| compound | space group | theory | result |
|---|---|---|---|
| ZrNb3C4 (zirconium niobium carbide) | Cmmm | r2SCAN | energy above hull 9 meV/atom; cohesive energy 7.67 eV/atom; states at Fermi level 0.36 per eV per atom; unenhanced Sommerfeld coefficient 6.88 mJ/(mol K²); density 7.45 g/cm³ |
| La-Rh-Ir-Pd compound La6RhIr2Pd | R3 | r2SCAN | energy above hull 42 meV/atom; cohesive energy 5.44 eV/atom; states at Fermi level 0.66 per eV per atom; unenhanced Sommerfeld coefficient 15.6 mJ/(mol K²); density 7.81 g/cm³; formation energy with spin-orbit coupling -0.683 eV/atom |
| Fr2NaHgF6 (francium sodium mercury fluoride) | Fm-3m | r2SCAN | energy above hull 0.0 meV/atom; states at Fermi level 0.66 per eV per atom; unenhanced Sommerfeld coefficient 15.6 mJ/(mol K²); density 6.95 g/cm³; formation energy with spin-orbit coupling -2.324 eV/atom |
| Mn-Ir-In compound MnIr6In5 | Cmmm | r2SCAN | energy above hull 77 meV/atom; cohesive energy 5.02 eV/atom; states at Fermi level 0.19 per eV per atom; unenhanced Sommerfeld coefficient 5.5 mJ/(mol K²); density 15.1 g/cm³; formation energy with spin-orbit coupling -0.163 eV/atom |